We ran r2SCAN+rVV10 on BaAcAlTe4 in P21/m, #11 and found that its electric field gradient Vzz at Ba is -4.18 ×10²¹ V/m², its asymmetry parameter of the electric field gradient at Ba is 0.13, its Ba quadrupolar coupling constant CQ (absolute value) is 23.9 MHz, its position of the highest-frequency peak in the barium NQR spectrum is 12.0 MHz, its electric field gradient Vzz at Al is -0.35 ×10²¹ V/m² and its asymmetry parameter of the electric field gradient at Al is 0.18.
We ran DFT-r2SCAN on double perovskite La2MgZrO6 and found that its me* is 3.60 m_0.
When SmAuSb2 in P4/nmm, #129 is calculated with r2SCAN+rVV10, the free-carrier plasma energy without interband screening is 4.84 eV, the minimum unscreened ħω_p over polarizations is 2.50 eV, the lowest plasmon excitation energy is 14.56 eV, the solar absorptance αs (opaque) is 42 %, the visible light transmission (VLT) through a 10 nm film is 19 % and the spectral width of the hyperbolic regime is 0.04 eV.
We ran DFT-HSE06 on Cd3SiO5 in P4/nmm and found that its calculated minimum direct band gap is 2.52 eV.
We ran r2SCAN+rVV10 on SrGa2Se4 in Cccm, #66 (at 600 kelvin) and found that its κL is 1.4 W m-1 K-1, its lattice thermal conductivity without isotope scattering is 1.4 W m-1 K-1, its phonon thermal conductivity κph in grains of size 100 nm is 1.1 W m-1 K-1, its lattice component of thermal diffusivity is 0.89 mm²/s, its CV per unit volume is 1.54 MJ/(m³ K) and its heat-capacity-weighted anharmonic linewidth-to-frequency ratio in percent is 3.3.
When a (110)-oriented surface of frankdicksonite (BaF2) (outermost layer half a layer of BaF2, subsurface BaF2) is calculated with DFT-r2SCAN, the out-of-plane displacement of outer barium atoms (positive away from the slab centre) is -0.17 Å and the out-of-plane displacement of outer fluorine atoms (positive away from the slab centre) is -0.09 Å.
When Fr4CrTe4 in I-42m, #121 is calculated with r2SCAN+rVV10 shifted to the HSE06 gap, the calculated onset energy in excess of the band gap Eg is 0.05 eV, the absorption threshold for vertical transitions at α = 10 μm⁻¹ is 1.38 eV, the direct-transition absorption coefficient α(589 nm) is 0.00 per μm and the maximum theoretical PV efficiency for a 0.5-micrometer-thick absorber (direct absorption only) is 25.9 %.
When RuB2 in Pmmn (-1% biaxial strain in the (100) plane) is calculated with DFT-HSE06 (remark: without LO-TO splitting), the maximum zone-center phonon frequency (no LO-TO splitting) is 859 1/cm.
We ran r2SCAN+rVV10 on Na3Sr2NbSe6 in C2/m, #12 and found that its n-type DOS effective mass is 1.8 m_0, its NC (300 K) is 6.2e+19 per cm³, its energy separation between the two lowest conduction bands is 0.13 eV, its hole effective mass is 0.92 m_0, its mh* (DOS) is 2.8 m_0 and its effective density of states in the valence band at room temperature is 1.2e+20 per cm³.
When LaAu2O4 in I41/a, #88 is calculated with DFT-HSE06, the calculated energy band gap is 1.87 eV.
When ilmenite-type MnNiO3 ((0001) in-plane biaxial strain of -3%) is calculated with DFT-PBEsol, the softest optical mode frequency at q = 0 (negative if unstable) is 202.2 1/cm.
When Hf3O3N2 in Cm, #8 is calculated with DFT-r2SCAN, the Pugh's ratio B/G is 2.40, the P-wave velocity VP is 5.77 km s⁻¹, the shear-wave speed cs is 2.99 km s⁻¹, the mean sound velocity vm is 3.34 km s⁻¹, the TD is 413 K and the minimum lattice thermal conductivity is 1.1 W m-1 K-1.